1. Ca4Ga2Ge5 (P2/m, No. 10): r2SCAN Drude plasma frequency 3.46 eV, Fermi-surface rms average of vF 6.74 ×10⁵ m/s, ρ0 × λ 29.2 ×10⁻¹⁶ Ω m², smallest intraband plasma frequency 3.15 eV, ħω_p (max) 3.72 eV, electrical resistivity times electron mean free path (ρ·λ) for transport along the best axis 24.7 ×10⁻¹⁶ Ω m²
2. Ge2SnTe3Y6 (C2/m, No. 12): r2SCAN+rVV10 Drude plasma frequency 1.70 eV, Fermi-surface rms average of vF 4.99 ×10⁵ m/s, ρ0 × λ 88.8 ×10⁻¹⁶ Ω m², smallest intraband plasma frequency 1.60 eV, ħω_p (max) 1.87 eV, electrical resistivity times electron mean free path (ρ·λ) for transport along the best axis 77.6 ×10⁻¹⁶ Ω m²
3. Cu9LaZn3 (C2/m, No. 12): r2SCAN Drude plasma frequency 4.68 eV, Fermi-surface rms average of vF 5.12 ×10⁵ m/s, ρ0 × λ 12.6 ×10⁻¹⁶ Ω m², smallest intraband plasma frequency 3.94 eV, ħω_p (max) 5.22 eV, electrical resistivity times electron mean free path (ρ·λ) for transport along the best axis 10.4 ×10⁻¹⁶ Ω m²
4. Ge8La5Mg8 (C2/m, No. 12): r2SCAN Drude plasma frequency 1.45 eV, Fermi-surface rms average of vF 2.73 ×10⁵ m/s, ρ0 × λ 69.7 ×10⁻¹⁶ Ω m², smallest intraband plasma frequency 1.00 eV, ħω_p (max) 2.01 eV, electrical resistivity times electron mean free path (ρ·λ) for transport along the best axis 40.5 ×10⁻¹⁶ Ω m²
5. In3LaPt3 (P63/m, No. 176): r2SCAN Drude plasma frequency 3.03 eV, Fermi-surface rms average of vF 3.86 ×10⁵ m/s, ρ0 × λ 23.3 ×10⁻¹⁶ Ω m², smallest intraband plasma frequency 2.55 eV, ħω_p (max) 3.80 eV, electrical resistivity times electron mean free path (ρ·λ) for transport along the best axis 16.4 ×10⁻¹⁶ Ω m²
6. Sc4GaC2S (P-6m2): r2SCAN Drude plasma frequency 3.01 eV, Fermi-surface rms average of vF 3.84 ×10⁵ m/s, ρ0 × λ 37.0 ×10⁻¹⁶ Ω m², smallest intraband plasma frequency 0.16 eV, ħω_p (max) 3.69 eV, electrical resistivity times electron mean free path (ρ·λ) for transport along the best axis 24.8 ×10⁻¹⁶ Ω m²
7. Ir2LaNiSc2Sn3 (Amm2, No. 38): r2SCAN Drude plasma frequency 3.38 eV, Fermi-surface rms average of vF 4.82 ×10⁵ m/s, ρ0 × λ 22.0 ×10⁻¹⁶ Ω m², smallest intraband plasma frequency 2.27 eV, ħω_p (max) 4.86 eV, electrical resistivity times electron mean free path (ρ·λ) for transport along the best axis 10.8 ×10⁻¹⁶ Ω m²
8. IrNiRhRu (R3m, No. 160): r2SCAN Drude plasma frequency 6.10 eV, Fermi-surface rms average of vF 4.07 ×10⁵ m/s, ρ0 × λ 6.07 ×10⁻¹⁶ Ω m², smallest intraband plasma frequency 4.29 eV, ħω_p (max) 6.83 eV, electrical resistivity times electron mean free path (ρ·λ) for transport along the best axis 4.93 ×10⁻¹⁶ Ω m²
9. La2Pd3Sn5 (Ibam, No. 72): r2SCAN Drude plasma frequency 3.01 eV, Fermi-surface rms average of vF 4.97 ×10⁵ m/s, ρ0 × λ 29.1 ×10⁻¹⁶ Ω m², smallest intraband plasma frequency 2.33 eV, ħω_p (max) 3.43 eV, electrical resistivity times electron mean free path (ρ·λ) for transport along the best axis 22.7 ×10⁻¹⁶ Ω m²
10. SrCa5Mg4 (P4/mmm): r2SCAN Drude plasma frequency 4.43 eV, Fermi-surface rms average of vF 5.39 ×10⁵ m/s, ρ0 × λ 14.8 ×10⁻¹⁶ Ω m², smallest intraband plasma frequency 3.95 eV, ħω_p (max) 4.65 eV, electrical resistivity times electron mean free path (ρ·λ) for transport along the best axis 14.1 ×10⁻¹⁶ Ω m²
11. CaTe6Y5 (C2/m, No. 12): r2SCAN+rVV10 Drude plasma frequency 3.99 eV, Fermi-surface rms average of vF 6.12 ×10⁵ m/s, ρ0 × λ 20.2 ×10⁻¹⁶ Ω m², smallest intraband plasma frequency 3.53 eV, ħω_p (max) 4.38 eV, electrical resistivity times electron mean free path (ρ·λ) for transport along the best axis 17.2 ×10⁻¹⁶ Ω m²
12. B2Cl15Sc10 (P-1, No. 2): r2SCAN Drude plasma frequency 1.11 eV, Fermi-surface rms average of vF 1.63 ×10⁵ m/s, ρ0 × λ 69.6 ×10⁻¹⁶ Ω m², smallest intraband plasma frequency 0.62 eV, ħω_p (max) 1.45 eV, electrical resistivity times electron mean free path (ρ·λ) for transport along the best axis 43.6 ×10⁻¹⁶ Ω m²